DFT results

When CoAg2Cu3Sn6 (P3m1) is calculated with MVS, the near-Fermi-level density of states (DOS, window half-width ≈ 0.4 eV) is 0.392 states/eV per atom. When FePt2 (P63/mmc) is calculated with DFT (r2SCAN), the magnetization M is 1.4 μ_B/atom. We ran HSE06+D3 on BaCd2Sb2 (Pnma) and found that its calculated E_gap is 0.7 eV. When SrMg5P4 (P-3m1) is calculated with DFT (r2SCAN), the magnetization M is 0.0 μ_B/atom. When ScOBr (scandium oxybromide) (Pmmn) is calculated with optB86b-vdW, the magnetization M is 0.0 μ_B/atom. When AlVO4 (Cmcm) is calculated with DFT (PBEsol), the wavenumber of the lowest-lying optical phonon at the Brillouin zone centre (negative if imaginary) is 179.6 cm^-1, the orientationally averaged electronic relative permittivity ε_r,∞ is 4.122, the isotropic average of the lattice thermal conductivity tensor at 300 K is 20.86 W m⁻¹ K⁻¹, the mean phonon thermal conductivity κ_ph at 300 K, excluding phonon-isotope scattering is 20.89 W m⁻¹ K⁻¹ and the polarization-averaged long-wavelength refractive index is 2.030. When a missing As atom in Zn2Si2AsP3 (C2) is calculated with DD-RSH-CAM, the donor level (+/0) above E_v is 0.72 eV, the donor ionization energy (+/0) is 1.22 eV, the acceptor ionization energy (0/−) is 1.08 eV and the acceptor level (0/−) below E_c is 0.86 eV. When a two-dimensional (2D) nanosheet of RhMnSe4 (P2/m) (1 layer) is calculated with PBEsol+DMFT, the largest screened d-shell local moment in the paramagnetic phase is 3.097 Bohr magnetons and the maximum instantaneous local moment of a d shell is 3.341 Bohr magnetons. We ran BLYP on Ti3Rh2NiGaAl2 (Amm2) (remark: doubtful: it includes the strain energy of another functional's geometry) and found that its formation energy is -0.7 eV/atom. We ran DFT (r2SCAN) on Na2Mg(CO3)2 (R-3) and found that its calculated E_gap is 5.3 eV. When Ni on As's site in α-As2Te3 (C2/m) (site 4i at 0.29 0 0.86) is calculated with hybrid DFT (HSE06), the zero-phonon line for electron capture in charge state 0 is 0.56 eV. When cordierite (Mg2Al4Si5O18) is calculated with r2SCAN shifted to the HSE06 gap, the long-wavelength refractive index is 1.50, the optical dielectric constant is 2.26, the n at 589 nm is 1.51, the long-wavelength birefringence is 0.011, the birefringence (λ = 589 nm) is 0.011 and the Abbe's number is 81. Experiment gives it a refractive index of 1.54 (cordierite, at 589 nm) and a size of the birefringence of 0.008 (cordierite, at 589 nm). When AgGaTeS (I212121) is calculated with r2SCAN+rVV10 (remark: has imaginary modes; without LO-TO splitting), the top zone-centre optical mode is 330 cm^-1. We ran DFT (r2SCAN) on ThMgZn (P-62m) and found that its formation energy is -0.2 eV/atom. We ran r2SCAN+rVV10 on Ba6TeSe5 (C2/m) and found that its single-axis rms displacement u_rms (Ba, 298 K) is 0.107 Å, its single-axis rms displacement u_rms (Te, 298 K) is 0.107 Å and its single-axis rms displacement u_rms (Se, 298 K) is 0.111 Å. We ran r2SCAN with spin–orbit coupling on WMo2Te4Se2 (P3m1) and found that its energy separation of the spin-split conduction bands is 16 meV. When Y2PtGeSi (C2/m) is calculated with DFT (r2SCAN), the magnetization M is 0.1 μ_B/atom. We ran DFT (r2SCAN) on Ca5Ir (Pnma) and found that its average volume per atom is 34 Å³ per atom. We ran DFT (r2SCAN) on KBaCuH4 (P21/m) and found that its hole effective mass along b is 0.99 m0, its hole effective mass along a is 4.0 m0 and its effective hole mass along the ab-plane normal is 45 m0. We ran HSE06 with spin–orbit coupling on hole-type charge carriers in Cd2TeSe (P-4m2) and found that its maximum PF/τ at 300 K is 5.6 ×10¹⁰ W/(m K² s), its maximum PF/τ at 600 K is 17 ×10¹⁰ W/(m K² s) and its maximum PF/τ at 900 K is 36 ×10¹⁰ W/(m K² s). When Sc3Zr (Pmmn) is calculated with DFT (r2SCAN) (remark: metallic, and in good metals electrons carry most of the heat), the K/μ is 1.84, the v_l is 5.37 km s⁻¹, the shear-wave speed c_s is 3.02 km s⁻¹, the Debye sound velocity v_D is 3.36 km s⁻¹, the Debye temperature is 345 K and the minimum lattice contribution to the thermal conductivity is 0.76 W m⁻¹ K⁻¹. When CuMg30CrO32 (P4/mmm) is calculated with hybrid DFT (HSE06), the highest Cr on-site moment magnitude within atom-centered spheres is 2.45 Bohr magnetons. We ran DFT (r2SCAN) on MnRuGe (P-62m) and found that its ω_p is 2.96 eV, its v_F,rms is 3.82 ×10⁵ m/s, its ρλ is 24.0 ×10⁻¹⁶ Ω m², its lowest free-carrier plasma energy is 2.29 eV, its ω_p,max is 3.98 eV and its ρλ product along the best axis is 14.7 ×10⁻¹⁶ Ω m². We ran hybrid DFT (HSE06) on C on O's site in Sn3O4 (P21/c) (site 4e at 0.23 0.68 0.5) and found that its transition level (4+/2+) above E_v is 0.32 eV, its transition level (4+/2+) below E_c is 2.19 eV, its double donor level (2+/+) above E_v is 0.50 eV, its double donor level (2+/+) below E_c is 2.01 eV, its double acceptor level (−/2−) above E_v is 2.11 eV and its double acceptor level (−/2−) below E_c is 0.39 eV.